Computed values

According to r2SCAN, Al1 Pd1 Te4 (P-1) (remark: doubtful: this method may have relaxed the cell to another structure than the given one) has a cell volume per atom of 26.6 A^3/atom.
According to PET-OMAD-S (machine-learned potential), Al1 Hf1 S1 (P4/nmm) has a cell volume per atom of 17.3 A^3/atom.
At the r2SCAN+rVV10 level, K1 O2 Sb1 (Pbcm) shows a cell volume per atom of 19.9 A^3/atom.
According to r2SCAN+rVV10, As1 Ca4 I2 Sb1 (P2/m) has a cell volume per atom of 32.3 A^3/atom.